First-principles data

CaAg₃O₄ (space group Pm3̄n, #223) by r2SCAN meta-GGA → position of the highest-frequency peak in the oxygen NQR spectrum 2.06 MHz
WCrCoIr (space group Pmmm, #47) by r2SCAN meta-GGA → position of the highest-frequency peak in the cobalt NQR spectrum 1.72 MHz
LiTlNpI₆ (space group P3̄1c, #163) by r2SCAN+U → position of the highest-frequency peak in the iodine NQR spectrum 78.0 MHz